- AsInRh2 (P21/c, No. 14): r²SCAN+rVV10 unit cell volume (16 atoms) 268.3 Å³, volume per atom 16.77 Å³
- KLa5C2Cl10 (P21/c): r²SCAN+rVV10 volume of the conventional unit cell (72 atoms) 1898 Å³, volume per atom 26.36 Å³